DFT results

## Mg-Ir-Al compound MgIr<sub>2</sub>Al in Fm-3m
DFT (r2SCAN) results
B<sub>0</sub>: 208 GPa

## Ga<sub>7</sub>Se<sub>10</sub> (gallium selenide) in R32, I<sub>Se</sub>, on the 9d position, fractional coordinates 0.59, 0, 0
hybrid DFT (HSE06) results
(+/−) thermodynamic transition level above the valence band edge: 2.02 eV
(+/−) thermodynamic transition level below the conduction band edge: 0.54 eV

## Ag<sub>3</sub>PO<sub>4</sub> (trisilver phosphate) in P-43m
hybrid DFT (HSE06) results
calculated smallest valence-to-conduction band gap at the same k-point: 2.921 eV

## BaLu<sub>2</sub>Se<sub>4</sub> (barium lutetium selenide) in Pnma
r2SCAN+rVV10 shifted to the HSE06 gap results
calculated optical absorption onset relative to E<sub>g</sub>: 0.92 eV
photon energy at which the direct absorption coefficient reaches 10 μm⁻¹: 3.64 eV
α at 589 nm (direct transitions only): 0.00 per μm
ideal solar conversion efficiency of a 0.5 micron thick PV cell without phonon-assisted absorption: 5.1 %

## VSbO<sub>4</sub> (vanadium antimonate) in I4<sub>1</sub>md
DFT (r2SCAN) results
total magnetic moment per atom: 0.3 μB/atom

## LuSc<sub>2</sub>InGaN<sub>5</sub> in Imm2
DFT (r2SCAN) results
highest zone-center phonon frequency of the computed cell: 657.4 cm-1

## BaPbSi<sub>2</sub>O<sub>6</sub> in P2<sub>1</sub>
a fit to the RPA's screening (on r2SCAN's bands) results
inverse screening length μ: 1.33 Å⁻¹

## La<sub>2</sub>Y<sub>3</sub>ScTe<sub>6</sub> (lanthanum yttrium scandium telluride) in C2/m
hybrid DFT (HSE06) results
calculated band-gap energy: 0.0 eV

## MgTe<sub>2</sub>O<sub>5</sub> (010) (Pbcn)/Zr<sub>3</sub>GeO<sub>8</sub> (101) (I-42m)
r2SCAN+rVV10 results
work of separation W<sub>sep</sub>: 1.71 J/m2
shortest interatomic distance across the interface: 1.95 angstrom
interface dipole potential step ΔV: 0.151 eV

## LaCr<sub>2</sub>Si<sub>2</sub>C in P4/mmm
hybrid DFT (HSE06) results
density of states within about 0.2 eV of the Fermi energy: 0.299 states/eV per atom

## V-Al compound VAl in P2<sub>1</sub>/m
DFT (r2SCAN) results
E<sub>f</sub>: -0.4 eV atom⁻¹

## Mn3Co4Ge in I4/mmm, j: 0.3, double counting: fixed, bands: r2scan, kelvin: 600
r2SCAN+DMFT at 600 K with J = 0.3 eV and a fixed double counting, paramagnetic results
DMFT bandgap E<sub>g</sub> in the PM phase: 0.0 eV
largest persistent on-site moment along one axis in the paramagnetic DMFT solution: 0.98 μ_B
largest DMFT instantaneous on-site magnetic moment (z component): 1.88 μ_B

## palmierite-type potassium strontium sulfate
DFT (r2SCAN) results
average Bader volume of K: 17.5 Å³
average Bader volume of Sr: 16.9 Å³
average Bader volume of S: 3.4 Å³
average Bader volume of O: 15.0 Å³

## W-Cu-Al compound WCu<sub>5</sub>Al<sub>4</sub> in P4/mmm
hybrid DFT (HSE06) results
density of states within about 0.2 eV of the Fermi energy: 0.179 states/eV per atom

## Li<sub>2</sub>Te<sub>2</sub>O<sub>5</sub> (lithium ditellurite) in P2<sub>1</sub>
hybrid DFT (HSE06) results
calculated direct gap E<sub>g</sub>^dir: 3.40 eV

## NaAgPb<sub>2</sub>Br<sub>6</sub> (sodium silver lead bromide) in R3
hybrid DFT (HSE06) results
calculated band-gap energy: 3.8 eV

## TiAsS in Immm
DFT (r2SCAN) results
Ti 3d projected DOS at the Fermi level (states/eV per Ti atom): 0.28
As 4s projected DOS at the Fermi level (states/eV per As atom): 0.004
As 4p projected DOS at the Fermi level (states/eV per As atom): 0.10
S 3p projected DOS at the Fermi level (states/eV per S atom): 0.058

## NiGa2O4 in Imma
HSE06, on the structure from r2SCAN+U results
high-frequency dielectric constant: 3.90

## Ga5As4P in Imm2
DFT (PBEsol) results
E<sub>f</sub>: -0.3 eV atom⁻¹

## Mg<sub>3</sub>Co<sub>2</sub>P<sub>2</sub> (magnesium cobalt phosphide) in Cmcm
hybrid DFT (HSE06) results
calculated band-gap energy: 0.0 eV

## Zr<sub>2</sub>CO in R3m
OFR2 results
E<sub>f</sub>: -1.9 eV atom⁻¹

## NaGa2UBr8 in P2/m
hybrid DFT (HSE06) results
calculated band-gap energy: 0.2 eV

## Mg<sub>2</sub>CuAuSb<sub>2</sub> (magnesium copper gold antimonide) in Pm
DFT (r2SCAN) results
DOS at E<sub>F</sub>: 0.085 per eV per atom

## W5Nb4 in C2/m
DFT (PBEsol) results
density of states within about 0.2 eV of the Fermi energy: 0.532 states/eV per atom
G<sub>H</sub>: 99.79 GPa
Young's modulus (Voigt–Reuss–Hill average): 264.9 GPa
Poisson's ratio from the Hill-averaged bulk and shear moduli: 0.328
longitudinal wave velocity of the polycrystalline aggregate: 5.173 km/s
isotropic aggregate V<sub>S</sub>: 2.620 km/s